Simulation summary

According to r2SCAN, Tl₂Mo₉S₁₁ (space group #148) has a maximum ρλ over the transport axes of 215 ×10⁻¹⁶ Ω m² and a degree of spin polarization of the current of 8 %.
According to rMS-RPBEl, a neutral Zn vacancy (site 3 of 4) in Mg2CdZn4O7 (space group R3m) (42-atom cell) has a net spin magnetisation per cell of 1.948 μ_B and a maximum local spin moment of 0.324 μ_B.
According to r2SCAN, the (102) ScAsTe surface (space group #62) (remark: may be polar) has a surface energy γ of 0.6 J m⁻².
At the r2SCAN level, CaAgTl (space group #187) shows a mean Ca Bader volume of 15.0 Å^3, a mean Ag Bader volume of 27.7 Å^3 and a mean Tl Bader volume of 32.5 Å^3.
According to r²SCAN+U, Sr2FeRuO6 (space group C2/m) has a distance to the convex hull of 0.0 meV/atom and a density of 5.89 g cm⁻³.
According to r²SCAN+U, NiCO₄ (space group #4) has an O–O nearest-neighbor distance of 1.20 angstrom, a first-neighbor distance r(C–O) of 1.25 angstrom and a first-neighbor distance r(Ni–O) of 1.97 angstrom.
At the r²SCAN+rVV10 level, Ca₂ZnSbAs (space group #11) (at a temperature of 300 K) shows a median velocity of phonons carrying heat along the best-conducting direction of 1.8 km s⁻¹ and a median lifetime of the phonons responsible for heat conduction along the easiest heat-flow direction of 8.6 ps.
At the r2SCAN level, ScInS₃ (space group #36) shows a density of 3.53 g cm⁻³, an energy above the lowest-energy combination of other phases of 45 meV/atom and an E_coh of 4.49 eV/atom.